Calculations on triclinic Ni7Rh2Cu [P-1, triclinic] with DFT-r2SCAN yield a net magnetic moment of 0.70 μB per atom. With r2SCAN+rVV10, we obtain for Ga2Al2Ge4TeSe3 [R3m] a net magnetic moment of 0.00 μB per atom. Calculations on ScMgCo [I4mm] with DFT-r2SCAN yield a net magnetic moment of 0.14 μB per atom. With r2SCAN+U, we obtain for triclinic CrP2O7 [P-1, triclinic] a net magnetic moment of 0.20 μB per atom. With WC, we obtain for HfZrTi2Mn2Ru2 [P-4m2] a net magnetic moment of 0.06 μB per atom. With DFT (LDA), we obtain for TbMnO3 [Pnma] (remark: in its own antiferromagnetic order; 4f moments left out) a net magnetic moment of 0.00 μB per atom. Calculations on VIn3O6 [R3] (spins alternating (10-11) planes) with DFT-PBEsol yield a net magnetic moment of 0.00 μB per atom. With DFT-PBEsol, we obtain for tetragonal KCu4Se3 [P4/mmm, tetragonal] a net magnetic moment of 0.00 μB per atom. Calculations on tetragonal Y2CuAl8 [P4/mmm, tetragonal] with DFT-r2SCAN yield a net magnetic moment of 0.00 μB per atom. Calculations on hexagonal Hf4CuC2S [P-6m2, hexagonal] with DFT-r2SCAN yield a net magnetic moment of 0.08 μB per atom. Calculations on L12 FePt3 with DFT-HSE06 yield a net magnetic moment of 1.35 μB per atom. Experiment gives FePt3 (disordered fcc, Fm-3m) a saturation moment per atom of 1 μB (disordered by cold working, low temperature). With r2SCAN+U+rVV10, we obtain for rhombohedral PbMnCl6 [R-3m, rhombohedral] a net magnetic moment of 0.00 μB per atom. Calculations on hexagonal NbNiGa [P-6m2, hexagonal] with DFT-r2SCAN yield a net magnetic moment of 0.00 μB per atom. Calculations on rhombohedral Gd3YO6 [R-3, rhombohedral] with DFT-r2SCAN yield a net magnetic moment of 0.00 μB per atom. Calculations on orthorhombic Cu2CrSiSe4 [Pmn21, orthorhombic] ((100)-plane biaxial strain: +1.2%) with DFT-HSE06 yield a net magnetic moment of 0.50 μB per atom. With TPSS, we obtain for cubic MgMoRuIr [F-43m, cubic] (using the MgTaRuIr cell parameters) a net magnetic moment of 0.00 μB per atom.